| compound | space group | system | theory | remark | result |
|---|---|---|---|---|---|
| La4Sb3As | Cmmm | - | r2SCAN+rVV10 | - | G-modulus 35.7 GPa; elastic modulus (E) 89.4 GPa; Poisson's ratio σ 0.25; crystallographic density Dx 6.18 g/cm^3; hydrostatic bulk modulus 60.1 GPa; universal anisotropy index A^U 1.3 |
| Mg₂VPd₈ intermetallic | C2/m, monoclinic | - | r2SCAN | - | magnitude of the V quadrupole coupling constant 1.96 MHz; highest nuclear quadrupole resonance frequency of vanadium 0.401 MHz |
| AcS2 | C2/m | - | GW (G0W0@r2SCAN) | - | computed band gap Eg 2.15 eV |
| C₁₀H₁₇N₃O₄ | P2₁, monoclinic | - | HSE06 | - | computed Eg^dir 6.21 eV; computed SOC-corrected band gap 6.19 eV |
| MgPt2In3 | Pmc21 | - | r2SCAN | - | reflectance at 450 nm 62 %; reflectance at 550 nm 61 %; reflectance at 633 nm 61 %; reflectance at 650 nm 62 % |
| titanium mercury chloride (Ti₂HgCl₄) | C2/m, monoclinic | P = 0.5 GPa | r2SCAN+D3(BJ) | - | softest optical mode frequency at q = 0 (negative if unstable) 13.61 cm-1 |
| YNiIrSi2 | I-4m2 | - | r2SCAN | metallic, and in good metals electrons carry most of the heat | Pugh ratio (K/G) 1.85; longitudinal sound velocity vL 5.75 km s⁻¹; transverse wave speed cT 3.23 km s⁻¹; Debye-averaged speed of sound 3.59 km s⁻¹; Debye temperature θD 427 K; glass limit of κ_lat 1.1 W/(m·K) |
| lutetium scandium niobium silicide (LuScNb₂Si₂) | P2₁/m, monoclinic | - | HSE03 | - | computed band gap Eg 0.00 eV |
| zinc gallium selenide (ZnGa₂Se₄) | Fd3̄m, cubic | - | r2SCAN | - | average volume per atom 21.9 Å^3/atom |
| Sr₂TiO(PO₄)₂ | Cc, monoclinic | vacancy on the Sr sublattice (V_Sr), Wyckoff site 4a, (x, y, z) = (-0.0, 0.04, -0.0), atomic chemical potentials minimizing the defect formation energy | r2SCAN with HSE06 band edges | - | formation energy ΔEf with the Fermi level at the center of the bandgap 1.93 eV |
| cobalt zinc silicide (Co₂ZnSi) | P4/mmm, tetragonal | - | r2SCAN | - | K0 197 GPa |
| titanium vanadium oxide (TiVO₃) | R3̄, rhombohedral | - | r2SCAN | - | average volume per atom 10.3 Å^3/atom |